formula	space group	functional	result
CrCoAs	Pnma	r2SCAN	magnetisation 0.29 T; spin polarisation at Fermi level 88 %
Tl2InVF6	P-1	r2SCAN+U	magnetisation 0.13 T
CsV2I8	P-1	r2SCAN+U+rVV10	magnetisation 0.075 T; spin polarisation at Fermi level 100 %
MgMnO(AsO4)	P212121	r2SCAN+U	magnetisation 0.46 T
Sr4Ce3PaN8	R-3m	r2SCAN	magnetisation 0.042 T; spin polarisation at Fermi level 97 %
La12Co6Te	Im-3	r2SCAN	magnetisation 0.013 T; spin polarisation at Fermi level -3 %
NpP2O7	Pa-3	r2SCAN	magnetisation 0.20 T
BaMnVF7	C2/c	r2SCAN+U	magnetisation 0.61 T
SrLa12Co6	Im-3	r2SCAN	magnetisation 0.015 T; spin polarisation at Fermi level -5 %
Np2MnIr3	R-3m	r2SCAN	magnetisation 0.45 T; spin polarisation at Fermi level 20 %
Cs3K2NpF9	P-3m1	r2SCAN+U	magnetisation 0.10 T
Ac2UNpO8	P-1	r2SCAN	magnetisation 0.19 T